Simulation summary

Task: estimate the r²SCAN result for the (10-13) surface of Li5MgHf18N24 in P-3m1.
Answer: specific surface energy 1.86 J/m^2

Task: estimate the r²SCAN+rVV10 result for a (100) slab of Mg$_{2}$CuAgSb$_{2}$ in No. 120.
Answer: specific surface energy 0.81 J/m^2

Task: estimate the r²SCAN+rVV10 result for a (100) slab of NdSe$_{2}$ (neodymium diselenide) in No. 14.
Answer: specific surface energy 0.68 J/m^2

Q: What does r²SCAN give for a (10$\bar{1}$1) slab of wurtsalt ZnZrN$_{2}$ in No. 156?
A: The specific surface energy is 1.40 J/m^2.